BLYP predicts that a neutral H interstitial in SrCr2As2 [I4/mmm] (25-atom cell, from the pure elements) (remark: not the ground state; doubtful: it includes the strain energy of another functional's geometry) has an E$_f$ of 0.4 eV.

DFT-PBEsol gives the neutral V$_{Y}$ defect (site 1 of 2) in tetragonal AgGa$_{12}$Y$_3$ [P4/mmm, no. 123] (relative to the pure elements, supercell of 32 atoms) an E$_f$ of 3.2 eV.